- RbAgBrCl2 (P4/mmm): r²SCAN+rVV10 formation energy relative to the convex hull 8 meV per atom, atomisation energy per atom 2.87 eV per atom, N(E_F) 0.24 per eV per atom, unenhanced Sommerfeld coefficient γ 2.80 mJ/(mol K²), volumetric mass density 4.20 g cm⁻³